We ran r²SCAN on Y<sub>3</sub>In [I4/mmm] (remark: With all its spins parallel, the crystal lies 12 meV per spin above this order in r2SCAN, which is far less than in the model. So its spins don't follow the model, and none of these values can be relied on) and found that its Néel transition temperature is 206 K, its T<sub>MF</sub> is 252 K, its Curie-Weiss temperature θ<sub>CW</sub> is -20 K, its spin wave (SW) bandwidth W<sub>SW</sub> is 152 meV and its max. magnon speed is 45 km/s.
We ran r²SCAN on PtV<sub>4</sub>S<sub>8</sub> [P6<sub>3</sub>/mmc] and found that its Néel transition temperature is 122 K, its T<sub>MF</sub> is 160 K, its Curie-Weiss temperature θ<sub>CW</sub> is 40 K, its spin wave (SW) bandwidth W<sub>SW</sub> is 153 meV and its max. magnon speed is 41 km/s.
When Mn2SiO3(OH)2·H2O [Pca21] is calculated with r2SCAN+U+rVV10, the Néel transition temperature is 10 K, the T<sub>MF</sub> is 67 K, the Curie-Weiss temperature θ<sub>CW</sub> is -83 K, the spin wave (SW) bandwidth W<sub>SW</sub> is 7.4 meV and the max. magnon speed is 2.2 km/s.
When Ac<sub>2</sub>CuGaO<sub>6</sub> [P4/mmm] is calculated with r²SCAN, the Néel transition temperature is 489 K, the T<sub>MF</sub> is 833 K, the Curie-Weiss temperature θ<sub>CW</sub> is -636 K, the spin wave (SW) bandwidth W<sub>SW</sub> is 463 meV, the max. magnon speed is 180 km/s and the lowest spin-wave speed c<sub>min</sub> is 41 km/s.